First-principles data

PET-OMat-S+D3(BJ) (machine-learned potential) predicts that Ba3As2N in P-62m has a conventional cell volume (Z = 2) of 363.1 Å³ and a volume per atom of 30.26 Å³.
B3LYP predicts that Fe2P-type Pt2Ge has a conventional cell volume of 146.8 Å³ and a number of formula units Z of 3.